compound & symmetry & theory & remark & result \\
\hline
CoNi₃Al₄ & Pm & DFT (PBE) & - & unit cell volume 98.61 Å³; number of formula units Z 1 \\
TiRuCoCu & Pmmm & MACE-MPA-0 (machine-learned potential) & doubtful: it relaxed to a cell whose proportions differ from the given one's by over 8% & unit cell volume (Z = 1) 51.82 Å³; volume per atom 12.96 Å³ \\
LiSrSb & P4/nmm & DFT-LDA & - & unit cell volume (Z = 2) 156.1 Å³ \\
Lu₄CoNi₂ & P3̄ & DFT (PBE) & - & unit cell volume (Z = 3) 420.6 Å³ \\
cubic lead scandium niobate & - & DFT (PBE) & - & unit cell volume (40 atoms) 551.2 Å³; volume per atom 13.78 Å³ \\
Ge₂SbGaTe₅ & P3m1 & rev-vdW-DF2 & - & unit cell volume 254.8 Å³; number of atoms in the cell 9; volume per atom 28.31 Å³ \\
Ti2Sn3 & Cmce & DFT (r2SCAN) & - & unit cell volume (40 atoms) 839.2 Å³ \\
diniobium nitride & R3̄m & DFT (PBEsol) & - & unit cell volume (hexagonal axes) 120.3 Å³; number of formula units Z 3 \\
Ta₂Ru₃CrN₆ & C2/m & PET-OMat-S (machine-learned potential) & - & unit cell volume 240.5 Å³; number of atoms in the cell 24; volume per atom 10.02 Å³ \\
Sc₆RhSb₂ & P6̄2m & DFT (r2SCAN) & - & unit cell volume (Z = 1) 201.2 Å³; volume per atom 22.36 Å³ \\
Ca₂Tl₅Sb & P4/mmm & DFT (r2SCAN) & - & unit cell volume 227.4 Å³; number of atoms in the cell 8; volume per atom 28.42 Å³ \\
HfSc₅Ru₄Ni₂ & I4/mmm & hybrid DFT (HSE06) & - & unit cell volume 388.1 Å³; number of formula units Z 2 \\
KSbSeTe & R3m & rVV10 & - & unit cell volume (hexagonal axes) 399.4 Å³; number of atoms in the cell 12; volume per atom 33.28 Å³ \\
HfCoNiSi₂ & I4̄m2 & rVV10 & - & unit cell volume (Z = 2) 136.9 Å³ \\
Ti₄In & Immm & PET-OMAD-S (machine-learned potential) & - & unit cell volume 174.9 Å³; number of atoms in the cell 10; volume per atom 17.49 Å³ \\
SrMgZn & P6̄2m & DFT (r2SCAN) & - & unit cell volume (Z = 3) 250.0 Å³ \\